Calculated properties

We ran r2SCANh on TbSnO<sub>3</sub>Cl (C2/m) and found that its unit cell volume is 387.8 Å³ and its number of formula units Z is 4.
We ran PET-OMat-S (machine-learned potential) on AgCu<sub>2</sub>Al (P-6m2) and found that its unit cell volume (Z = 1) is 56.97 Å³ and its volume per atom is 14.24 Å³.
When Zr4CuIn3 (P4/mmm) is calculated with optPBE-vdW, the unit cell volume (Z = 1) is 168.9 Å³.
When MgCd<sub>4</sub>O<sub>5</sub> (I4/mmm) is calculated with MACE-MPA-0 (machine-learned potential), the unit cell volume is 259.0 Å³, the number of formula units Z is 2 and the volume per atom is 12.95 Å³.
When HfGe (P6<sub>3</sub>/mmc) is calculated with rSCAN, the unit cell volume (Z = 2) is 78.44 Å³.
We ran DFT (PBEsol) on Hf<sub>2</sub>In<sub>2</sub>C (R-3m) and found that its unit cell volume (hexagonal axes, 15 atoms) is 284.9 Å³.
We ran DFT (PBE) on Rb<sub>2</sub>FeZn<sub>4</sub>Sb<sub>4</sub> (Cmcm) and found that its unit cell volume (44 atoms) is 1178 Å³ and its volume per atom is 26.77 Å³.
We ran DFT (r2SCAN) on VCo<sub>2</sub>Cu (Fm-3m) and found that its unit cell volume (Z = 4) is 182.4 Å³.
When Fe<sub>2</sub>BeB<sub>2</sub> (P4/mbm) is calculated with DFT (r2SCAN), the unit cell volume is 78.30 Å³ and the number of formula units Z is 2.
We ran DFT (r2SCAN) on NiRuAl<sub>2</sub> (I-4m2) and found that its unit cell volume (Z = 2) is 102.7 Å³.
When Cs<sub>4</sub>Tl<sub>2</sub>PbHg<sub>8</sub>CdS<sub>16</sub> (F222) is calculated with DFT (r2SCAN), the unit cell volume (128 atoms) is 4035 Å³ and the volume per atom is 31.52 Å³.
When AlPS<sub>4</sub> (aluminium thiophosphate) (P-42c) is calculated with DFT (r2SCAN), the unit cell volume (12 atoms) is 262.8 Å³.
We ran GFN1-xTB (tight binding) on alpha-Ti (P63/mmc) and found that its unit cell volume is 36.59 Å³ and its number of atoms in the cell is 2.
When ZrBr3Cl (P1) is calculated with PBE+D3(BJ), the unit cell volume is 311.1 Å³ and the number of formula units Z is 2.
We ran DFT (r2SCAN) on Cr3Ge (Pm-3n) and found that its unit cell volume is 93.52 Å³ and its number of atoms in the cell is 8.
We ran DFT (r2SCAN) on Sc<sub>4</sub>Zr<sub>2</sub>Nb<sub>4</sub>GeC<sub>8</sub> (P2/m) and found that its unit cell volume is 263.0 Å³ and its number of formula units Z is 1.
When MgZn<sub>2</sub>O<sub>3</sub> (Pmn2<sub>1</sub>) is calculated with PET-MAD-S 1.6 (machine-learned potential), the unit cell volume (Z = 2) is 141.7 Å³.
When Ga<sub>2</sub>AlP<sub>3</sub> (I-4m2) is calculated with DFT (PBEsol), the unit cell volume (12 atoms) is 242.6 Å³.
When V<sub>2</sub>SiSe<sub>5</sub> (P2<sub>1</sub>/m) is calculated with DFT (r2SCAN), the unit cell volume (Z = 2) is 359.2 Å³ and the volume per atom is 22.45 Å³.
When YCuGa<sub>2</sub> (Cmmm) is calculated with DFT (r2SCAN), the unit cell volume is 292.6 Å³ and the number of formula units Z is 4.
When B20 CoSi (P213) is calculated with DFT (r2SCAN), the unit cell volume (8 atoms) is 84.21 Å³.
We ran DFT (r2SCAN) on TaW<sub>7</sub> (Im-3m) and found that its unit cell volume (16 atoms) is 257.4 Å³.
We ran DFT (r2SCAN) on PbGeF<sub>8</sub> (I4<sub>1</sub>/amd) and found that its unit cell volume is 520.4 Å³ and its number of atoms in the cell is 40.
When Ca<sub>2</sub>TaO<sub>4</sub> (I4/mmm) is calculated with DFT (PBEsol), the unit cell volume (Z = 2) is 187.3 Å³ and the volume per atom is 13.38 Å³.